{"compound": "YRe2", "space_group": "P63/mmc", "method": "GGA-PBE", "cell volume (Z = 4) [Å³]": 224.5, "volume per atom [Å³]": 18.71}
{"compound": "TiRhCu", "space_group": "I4mm", "method": "r²SCAN", "volume of the unit cell [Å³]": 82.51, "number of atoms in the cell": 6}
{"compound": "Gd3Mg5Tl4", "space_group": "P2/m", "method": "LDA", "unit cell volume (Z = 1) [Å³]": 282.4}
{"compound": "Hf4Nb6InSn4C8", "space_group": "P2/m", "method": "r²SCAN", "volume of the conventional unit cell [Å³]": 361.8, "number of atoms in the cell": 23, "volume per atom [Å³]": 15.73}
{"compound": "AuPd2In", "space_group": "P4/mmm", "method": "PET-OMAD-S (machine-learned potential)", "unit cell volume [Å³]": 64.81, "number of atoms in the cell": 4}
{"compound": "ordered CGe0.5Si0.5", "space_group": "R3m", "method": "PET-MAD-S 1.6 (machine-learned potential)", "volume of the unit cell (hexagonal axes) [Å³]": 286.2, "number of atoms in the cell": 24}
{"compound": "ordered Mg0.75Hg0.25O", "space_group": "P-6m2", "method": "revTPSS", "cell volume V (8 atoms) [Å³]": 105.4}
{"compound": "InTe2", "space_group": "Cmce", "method": "r2SCAN+rVV10", "unit cell volume [Å³]": 3465, "number of atoms in the cell": 96}
{"compound": "CsAg3S8", "space_group": "R-3m", "method": "r²SCAN", "conventional cell volume (hexagonal axes) [Å³]": 1021, "number of atoms in the cell": 36}
{"compound": "Ba2FeWO6 double perovskite", "space_group": "Fm-3m", "method": "r²SCAN", "conventional cell volume (Z = 4) [Å³]": 530.2}
{"compound": "CuBC4N4", "space_group": "P-43m", "method": "PET-MAD-S 1.6+D3(BJ) (machine-learned potential)", "unit-cell volume (Z = 1) [Å³]": 154.9}
{"compound": "Ta4V4Al3Sn", "space_group": "P2/m", "method": "MACE-MPA-0 (machine-learned potential)", "conventional cell volume (12 atoms) [Å³]": 196.5, "volume per atom [Å³]": 16.38}